When VAlB [Cmcm] is calculated with r2SCAN, the optical dielectric constant (real part, 633 nm) is 17 and the optical dielectric constant (imaginary part, 633 nm) is 23.

When ZrRuSi (zirconium ruthenium silicide) [P-62m, No. 189] ([11-20] axis strained uniaxially by +3%) is calculated with r2SCAN, the DOS near E_F (about ±0.2 eV) is 0.449 states/eV per atom, the strain energy E_s is 11.20 meV/atom and the uniaxial normal stress (compression negative) is 7.488 GPa.